* Sr2CoZnO2Te2 (P3m1, #156): mBEEF unit cell volume (Z = 1) 188.8 Å³
* Sc2CuSi3 (Fmmm): r2SCAN meta-GGA unit-cell volume (Z = 8) 788.6 Å³
* Rb2LiMnBr5 (Cmc21, #36): r2SCAN+U+rVV10 conventional cell volume 1110 Å³, number of formula units Z 4, volume per atom 30.84 Å³
* NaH4BO4 (C2, #5): r2SCAN+rVV10 cell volume (20 atoms) 152.0 Å³
* KYS2 (R-3m, #166): GGA-PBE unit cell volume (hexagonal axes, 12 atoms) 314.1 Å³, volume per atom 26.18 Å³
* Ta3Nb5N8 (P3m1, #156): GGA-PBEsol unit-cell volume (16 atoms) 170.4 Å³, volume per atom 10.65 Å³
* AgAlSnTeS3 (P1, #1): MACE-MPA-0+D3(BJ) (machine-learned potential) cell volume V (Z = 1) 178.7 Å³
* Sc3Ru3PS2 (P-62m, #189): GGA-PBE volume of the conventional unit cell 134.0 Å³, number of atoms in the cell 9
* Zr2Ti2As4Te3Se (C2, #5): GGA-PBEsol unit cell volume (24 atoms) 487.1 Å³, volume per atom 20.30 Å³
* Hg4SSe3 (P3m1, #156): r2SCAN meta-GGA conventional cell volume 230.6 Å³, number of formula units Z 1, volume per atom 28.83 Å³
* Sr2Zn4AlGaGe2 (Amm2, #38): OFR2 unit cell volume 394.9 Å³, number of formula units Z 2
* In2Ga2NAs3 (P3m1, #156): r2SCAN meta-GGA cell volume (8 atoms) 180.7 Å³